When beta-Li3TaO4 (space group C2/c) is calculated with HSE06, the total spin moment is 0.00 μB/formula unit.
We ran r²SCAN on triclinic Ca3Zr5O13 (space group No. 2) and found that its magnetic moment is 0.00 μB/formula unit.
When rhombohedral Cu3Co3Te2O12 (space group No. 148) is calculated with r²SCAN+U, the net moment per formula unit is 0.00 μB.
When tetragonal K2MgSnO4 (space group No. 82) is calculated with r²SCAN, the magnetic moment per formula unit is 0.00 μB.
When monoclinic thallium carbodiimide (space group No. 12) is calculated with rev-vdW-DF2, the net moment per formula unit is 0.00 μB.
We ran r²SCAN on tetragonal Ag5CoAl4 (space group No. 123) (remark: another spin order may be lower) and found that its net magnetic moment is 1.73 μB per formula unit.
When tetragonal Cs2CaCl4 (space group No. 139) is calculated with r²SCAN, the magnetic moment is 0.00 μB per formula unit.
We ran LDA on trigonal MoReS2Se2 (space group No. 156) and found that its magnetic moment per formula unit is 0.00 μB.
When orthorhombic Rb2MgP2S6 (space group No. 58) is calculated with r²SCAN+rVV10, the magnetic moment is 0.00 μB/formula unit.
We ran r²SCAN+rVV10 on monoclinic P2OSF4 (space group No. 11) and found that its total spin moment is 0.00 μB per formula unit.
We ran r²SCAN+rVV10 on Ag2Ti2O2(AsO4)(PO4) (space group Pna21) and found that its magnetic moment is 0.00 μB per formula unit.
We ran GGA-PBE on beta-GaSe (space group P63/mmc) and found that its magnetic moment is 0.00 μB per formula unit.
When triclinic Ag3(PO4)2 (space group No. 1) is calculated with r²SCAN, the total spin moment is 0.00 μB per formula unit.
When cubic TmAg2Tl (space group No. 225) is calculated with r²SCAN (remark: 4f moments left out), the magnetic moment is 0.00 μB/formula unit.
When orthorhombic neodymium chromite is calculated with r²SCAN+U (remark: 4f moments left out), the magnetic moment per formula unit is 0.00 μB.
When GeSiP2 (space group R3m) is calculated with r²SCAN, the magnetic moment is 0.00 μB per formula unit.